monoclinic Ge1 Se2 Sn1 in No. 8; rev-vdW-DF2; volume 25.3 A^3/atom
monoclinic I4 Mn1 Sn1 in No. 12; r2SCAN+rVV10; volume 37.3 A^3/atom
monoclinic Br1 Cr1 S4 Sb2 in No. 12; r2SCAN+rVV10; volume 22.8 A^3/atom
TaBe2B2 in I4/mmm; DFT (r2SCAN); volume 8.6 A^3/atom